First-principles data

Compound & Space group & Theory & Result \\
\hline
Ni₂Pd₅Au₂ & No. 2 & DFT-r2SCAN & size of the spin moment per nickel atom with spin-orbit interaction included 1.12 Bohr magnetons; size of the spin moment per palladium atom with spin-orbit interaction included 0.18 Bohr magnetons; spin contribution to the total magnetic moment with SOC 2.99 μB per formula unit \\
Cs3Bi3PaSe8 & R-3m & r²SCAN+rVV10 & size of the spin moment per protactinium atom with spin-orbit interaction included 0.81 Bohr magnetons \\
WFe₃Pt₁₂ & No. 123 & DFT-r2SCAN & size of the spin moment per iron atom with spin-orbit interaction included 3.58 Bohr magnetons \\
Hf₂Co₂Sn & No. 127 & DFT-r2SCAN & size of the spin moment per cobalt atom with spin-orbit interaction included 1.39 Bohr magnetons \\
TaNbCo4 & F-43m & DFT-r2SCAN & size of the spin moment per tantalum atom with spin-orbit interaction included 0.16 Bohr magnetons; size of the spin moment per niobium atom with spin-orbit interaction included 0.36 Bohr magnetons; size of the spin moment per cobalt atom with spin-orbit interaction included 1.56 Bohr magnetons; spin contribution to the total magnetic moment with SOC 6.46 μB per formula unit \\
CrNi₆Ir & No. 139 & DFT-r2SCAN & size of the spin moment per chromium atom with spin-orbit interaction included 2.49 Bohr magnetons; size of the spin moment per iridium atom with spin-orbit interaction included 0.35 Bohr magnetons; spin contribution to the total magnetic moment with SOC 1.10 μB per formula unit \\
Li₈USe₆ & No. 148 & DFT-r2SCAN & size of the spin moment per uranium atom with spin-orbit interaction included 1.87 Bohr magnetons \\
NaScPuCl₆ & No. 163 & r²SCAN+rVV10 & size of the spin moment per scandium atom with spin-orbit interaction included 0.30 Bohr magnetons; size of the spin moment per plutonium atom with spin-orbit interaction included 4.93 Bohr magnetons; spin contribution to the total magnetic moment with SOC 5.86 μB per formula unit \\